DFT results

Compound	Space group	System	Theory	Remark	Result
stannite SnCdCu2Te4	-	Ag(Cu), 1 in 8	r²SCAN	-	energy of substitution 0.07 eV
cubic strontium sulfide (100) grown on tetragonal lanthanum copper oxysulfide (001)	-	-	r2SCAN+rVV10	-	work of separation W_sep 1.04 J/m^2; shortest nearest-neighbour distance across the interface 2.25 Å; interface dipole barrier -1.08 eV
hexagonal Sn3BaO4	#190	at 300 K	r²SCAN	-	cutoff frequency for 50% of the phonon heat transport in 100 nm grains 47 cm-1; cutoff frequency for 90% of the phonon heat transport in 100 nm grains 202 cm-1
Ta9W	P4/m	-	r²SCAN	-	G-modulus 70 GPa; Young modulus 189 GPa
tetragonal TaZrFeO6	#102	(100) slab	r2SCAN+U	-	E_surf 1.24 J/m^2
tetragonal Au2CaF8	#124	-	r²SCAN	-	phonon contribution to the Helmholtz free energy (T = 50 K) 50 meV atom⁻¹; phonon contribution to the Helmholtz free energy (T = 100 K) 47 meV atom⁻¹; phonon contribution to the Helmholtz free energy (T = 200 K) 31 meV atom⁻¹; phonon contribution to the Helmholtz free energy (T = 298 K) 7 meV atom⁻¹; phonon contribution to the Helmholtz free energy (T = 600 K) -107 meV atom⁻¹; phonon contribution to the Helmholtz free energy (T = 1000 K) -314 meV atom⁻¹
rhombohedral MgCaSe2	#166	-	r²SCAN	-	electric field gradient Vzz at Ca -0.28 ×10²¹ V/m²; asymmetry parameter η of the Ca EFG tensor 0.00; Ca quadrupolar coupling constant CQ (absolute value) 0.274 MHz; highest zero-field quadrupole resonance frequency of the Ca nuclei 0.059 MHz; electric field gradient Vzz at Mg 0.143 ×10²¹ V/m²; asymmetry parameter η of the Mg EFG tensor 0.00
monoclinic CuSrBaSi2O7	#4	-	r2SCAN0	-	maximum spin magnetic moment on a single atom 0.821 Bohr magnetons; Ba2CuSi2O7–Sr2CuSi2O7 mixing energy (P-421m endmembers as reference) -0.440 meV atom⁻¹
sinoite (Si2N2O)	-	nearest-neighbor Va(N)–C(N) pair	PBE0	C_N–v_N can rearrange into a lower defect; v_N can rearrange into a lower defect	Eb for (C(N)–Va(N))•• formed from C(N)• + Va(N)• (energy cost of separating the pair) 0.58 eV; Eb for (C(N)–Va(N))′′ formed from C(N)′ + Va(N)′ (energy cost of separating the pair) -0.40 eV
Ag8Au4Ge	Pm	-	r²SCAN	-	ρλ along the worst axis 20.1 ×10⁻¹⁶ Ω m²
orthorhombic MoYSi	#62	-	r²SCAN	-	perceptual lightness L* 76; CIE a* 1; CIELAB b* -1; CIE 1976 a,b chroma 1
orthorhombic TiGa2O5	#63	-	HSE06+BSE	-	Eb^exc of the direct-exciton ground state 0.814 eV; energy of the first bright exciton 4.147 eV; strong-absorption onset (α = 10 μm⁻¹) 4.004 eV; reflectance at 589 nm 12.83 %; refractive index n (λ = 589 nm) 2.116
monoclinic C4O8N8Cl4	#14	-	r2SCAN+rVV10	-	electron occupation of the 2p subshell per carbon atom 2.0; mean energy of the filled carbon 2p states measured from the valence band edge -6.25 eV; electron occupation of the 2p subshell per oxygen atom 4.3; mean energy of the filled oxygen 2p states measured from the valence band edge -3.86 eV; electron occupation of the 2p subshell per nitrogen atom 2.5; mean energy of the filled nitrogen 2p states measured from the valence band edge -5.88 eV
orthorhombic Ge2ON2	#36	-	r²SCAN	-	upper bound on the polarization switching barrier 618 meV atom⁻¹; upper limit on the intrinsic ferroelectric switching field Esw 579 MV/cm; E_nonpolar − E_polar 618 meV atom⁻¹
trigonal Bi4In2CuAg	#156	-	PET-OMat-S (machine-learned potential)	-	isotropic shear modulus μ (Hill approximation) 7.06 GPa; aggregate Young's modulus Y (VRH) 20.12 GPa; C11 56.64 GPa; C12 40.91 GPa; C13 38.58 GPa; C33 50.80 GPa
Cs5CuSb2	R-3m	-	HSE	-	theoretical bandgap 1.47 eV
orthorhombic Cu2GeTe3	#44	-2.25% uniaxial strain along [001], other dimensions held	HISS	-	theoretical bandgap 0.00 eV
trigonal Li4P2S6	#164	Va(P), site 2d at 1/3 2/3 0.82	r2SCAN with HSE06 band edges	further charges may be stable	emission FWHM at room temperature for hole capture in charge state -1 0.51 eV
Pd2RhO4	C2/m	-	r²SCAN	-	minimum Pd–O interatomic distance 1.96 Å; minimum Rh–O interatomic distance 1.98 Å
In0.9375Ga0.0625As0.5625P0.4375/Al0.25In0.75As heterostructure on InP(110)	-	-	HSE06 with spin–orbit coupling	-	conduction band step from In0.9375Ga0.0625As0.5625P0.4375 to Al0.25In0.75As 0.145 eV; valence band step from Al0.25In0.75As to In0.9375Ga0.0625As0.5625P0.4375 -0.049 eV; theoretical energy gap of In0.9375Ga0.0625As0.5625P0.4375 0.804 eV; theoretical energy gap of Al0.25In0.75As 0.900 eV
orthorhombic ZnPtRhCa2	#44	(110) slab, Ca termination above RhPt	r²SCAN	-	vacuum work function 2.47 eV
tetragonal InNi4La2P3	#115	-	r²SCAN	-	perceptual lightness L* 73; CIE a* 0.00; CIELAB b* 2; CIE 1976 a,b chroma 2
trigonal In2Ca2S5	#164	-	HSE06 with spin–orbit coupling	-	900 K conductivity-to-relaxation-time ratio (undoped) 0.00020 ×10¹⁸ per Ω m s
orthorhombic Sb5O10P	#19	-	r²SCAN	-	electric field gradient Vzz at P 2.14 ×10²¹ V/m²; asymmetry parameter η of the P EFG tensor 0.49